First-principles data

SbAsTeSe2 (space group R3m), germanium-on-arsenic substitution / r²SCAN+rVV10 with HSE06 band edges / E(−/0) - E_VBM 0.00 eV / E_CBM - E(−/0) 0.48 eV
AgZn2GaO4 (space group I-42m), aluminum-on-zinc substitution / hybrid DFT (HSE06) (remark: further charges may be stable) / E(0/+) - E_VBM 1.62 eV / E_CBM - E(0/+) 0.03 eV
BaSi4O9 (space group P-6c2), P on Si's site, site 6k at 0.45 0.03 0.25 / DD-RSH-CAM / E(−/+) - E_VBM 6.67 eV / E_CBM - E(−/+) 1.83 eV
LiCaYBr6 (space group P-31c), lithium-on-calcium antisite defect / r²SCAN+rVV10 with HSE06 band edges (remark: further charges may be stable) / E(−/0) - E_VBM 1.14 eV / E_CBM - E(−/0) 4.08 eV
InSbS3 (space group Pnma), fluorine-on-sulfur substitution, Wyckoff position 4c at (0.31, 0.25, 0.21) / r²SCAN+rVV10 with HSE06 band edges (remark: further charges may be stable) / E(−/+) - E_VBM 1.66 eV / E_CBM - E(−/+) 0.48 eV
AgCuIn2S4 (space group I-42m), interstitial hydrogen atom / r²SCAN with HSE06 band edges / E(0/+) - E_VBM 1.07 eV / E_CBM - E(0/+) 0.01 eV
InGaZnO4 (indium gallium zinc oxide) (space group P2/m), nitrogen-on-oxygen substitution next to a zinc monovacancy, ordered alloy phase / hybrid DFT (HSE06) (remark: N_O–v_Zn(-3) can rearrange into a lower defect; N_O–v_Zn can rearrange into a lower defect; at or just beyond a band edge in HSE06) / E(3−/2−) - E_VBM 3.24 eV / E_CBM - E(3−/2−) -0.26 eV
russellite bismuth tungsten oxide, tin-on-bismuth substitution, position 4a, x/a = 0.02, y/b = 0.08, z/c = 0 / r²SCAN with HSE06 band edges / E(−/+) - E_VBM 2.37 eV / E_CBM - E(−/+) 0.99 eV
Al4SnSe7 (space group Pc), indium-on-tin substitution / hybrid DFT (HSE06) / E(0/+) - E_VBM 1.15 eV / E_CBM - E(0/+) 2.06 eV / E(−/0) - E_VBM 1.20 eV / E_CBM - E(−/0) 2.01 eV
Al5As3S3 (space group Pmm2), sulfur monovacancy, site multiplicity 2, Wyckoff letter h, frac. coords 0.5 0.34 0.27 / r²SCAN with HSE06 band edges / E(0/2+) - E_VBM 0.76 eV / E_CBM - E(0/2+) 1.54 eV / E(−/0) - E_VBM 1.65 eV / E_CBM - E(−/0) 0.65 eV / E(2−/−) - E_VBM 2.15 eV / E_CBM - E(2−/−) 0.16 eV
RuPS (space group P21/c), interstitial hydrogen atom / DD-RSH-CAM / E(0/+) - E_VBM 0.70 eV / E_CBM - E(0/+) 0.34 eV / E(−/0) - E_VBM 0.89 eV / E_CBM - E(−/0) 0.15 eV
LiVO2(TeO3) (space group P212121), tellurium-on-lithium antisite defect / hybrid DFT (HSE06) / E(3+/5+) - E_VBM 1.01 eV / E_CBM - E(3+/5+) 3.01 eV / E(2+/3+) - E_VBM 1.74 eV / E_CBM - E(2+/3+) 2.28 eV
YSc2N3 (space group P-3m1), sulfur-on-nitrogen substitution, site 1b, x/a = 0, y/b = 0, z/c = 0.5 / r²SCAN with HSE06 band edges / E(0/+) - E_VBM 0.91 eV / E_CBM - E(0/+) 0.00 eV
olivine-type Ca2SiSe4, silicon monovacancy / r²SCAN+rVV10 with HSE06 band edges (remark: further charges may be stable) / E(4−/3−) - E_VBM 2.97 eV / E_CBM - E(4−/3−) 0.48 eV
BeSiAsP (space group Cc), phosphorus monovacancy / r²SCAN with HSE06 band edges / E(0/+) - E_VBM 0.84 eV / E_CBM - E(0/+) 0.87 eV / E(−/0) - E_VBM 1.44 eV / E_CBM - E(−/0) 0.27 eV
akimotoite (magnesium metasilicate), oxygen monovacancy / DD-RSH-CAM / E(2−/−) - E_VBM 9.29 eV / E_CBM - E(2−/−) 0.92 eV
cubic tricopper nitride, zinc-on-copper substitution / DD-RSH-CAM / E(0/+) - E_VBM 1.26 eV / E_CBM - E(0/+) 0.02 eV
Au3SnP7 (space group P21/m), Sn vacancy / r²SCAN with HSE06 band edges (remark: further charges may be stable) / E(−/0) - E_VBM 0.02 eV / E_CBM - E(−/0) 0.46 eV / E(2−/−) - E_VBM 0.07 eV / E_CBM - E(2−/−) 0.41 eV / E(3−/2−) - E_VBM 0.18 eV / E_CBM - E(3−/2−) 0.29 eV
YAgMgF6 (space group P42nm), F vacancy, site 4c at 0.17 0.17 0.51 / DD-RSH-CAM (remark: further charges may be stable) / E(−/+) - E_VBM 6.08 eV / E_CBM - E(−/+) 2.70 eV
LiNbCl6 (space group R-3), Mo on Nb's site / hybrid DFT (HSE06) (remark: further charges may be stable; The perfect crystal gains by a distortion that a defect or a carrier set off in another calculation, so it is probably unstable at 0 K, and these numbers are for the undistorted form) / E(0/+) - E_VBM 1.29 eV / E_CBM - E(0/+) 1.84 eV / E(−/0) - E_VBM 2.10 eV / E_CBM - E(−/0) 1.03 eV
BiInS3 (space group Pnma), Sn on Bi's site / r²SCAN+rVV10 with HSE06 band edges (remark: further charges may be stable) / E(−/+) - E_VBM 1.10 eV / E_CBM - E(−/+) 1.07 eV
BeSnAsP (space group I212121), tin-on-beryllium antisite defect / hybrid DFT (HSE06) (remark: further charges may be stable) / E(0/2+) - E_VBM 1.22 eV / E_CBM - E(0/2+) 0.16 eV
c-diindium trioxide, sulfur-on-oxygen substitution / hybrid DFT (HSE06) (remark: the host may rearrange around S_O(+4); S_O(+4) may not be converged) / E(2+/4+) - E_VBM 0.81 eV / E_CBM - E(2+/4+) 1.79 eV
BaZn(BO3)F (space group P-6), interstitial hydrogen atom / hybrid DFT (HSE06) / E(−/+) - E_VBM 3.35 eV / E_CBM - E(−/+) 2.12 eV
BaMgO2 (space group P4/nmm), interstitial Ba / hybrid DFT (HSE06) (remark: further charges may be stable) / E(+/2+) - E_VBM 4.09 eV / E_CBM - E(+/2+) 0.10 eV
schafarzikite-type MgSb2O4, tin-on-antimony substitution / r²SCAN with HSE06 band edges (remark: further charges may be stable) / E(−/0) - E_VBM 1.58 eV / E_CBM - E(−/0) 1.84 eV
AgMg2InTe4 (space group I-42m), magnesium-on-silver antisite defect / hybrid DFT (HSE06) (remark: further charges may be stable) / E(0/+) - E_VBM 2.03 eV / E_CBM - E(0/+) 0.03 eV
wurtzite indium monoantimonide, magnesium-on-indium substitution / r²SCAN+rVV10 with HSE06 band edges / E(−/0) - E_VBM 0.03 eV / E_CBM - E(−/0) 0.34 eV [experimental value: InSb (F-43m): defect level above the valence band = 0.0099 eV (for Mg, acceptor)]
Si33.33O66.67 glass, nitrogen-on-oxygen substitution, site-averaged / hybrid DFT (HSE06) (remark: this method failed its lab check; a learned potential made the glass; HSE06 spreads holes too much in silica) / E(0/+) - E_VBM 1.19 eV / E_CBM - E(0/+) 6.30 eV / E(−/0) - E_VBM 3.83 eV / E_CBM - E(−/0) 3.66 eV
rhombohedral dysprosium oxide fluoride, oxygen monovacancy / r²SCAN with HSE06 band edges (remark: further charges may be stable; 4f levels left out) / E(2−/−) - E_VBM 6.16 eV / E_CBM - E(2−/−) 0.51 eV
Cd2ZnTe3 (space group Cc), In on Cd's site, site 4a at 0.0 0.25 0.5 / DD-RSH-CAM (remark: further charges may be stable) / E(−/+) - E_VBM 2.10 eV / E_CBM - E(−/+) 0.08 eV
wurtzite zinc monoxide, gallium-on-zinc substitution next to a tin-on-zinc substitution / hybrid DFT (HSE06) / E(+/3+) - E_VBM 2.02 eV / E_CBM - E(+/3+) 0.51 eV